Calculated properties

* LiRh2Ge [Fm-3m]: r²SCAN electronic DOS g(EF) 0.249 per eV per atom
* monoclinic calcium cobalt iron oxide (Ca2CoFeO6) [No. 14]: r2SCAN+U electronic DOS g(EF) 0.013 per eV per atom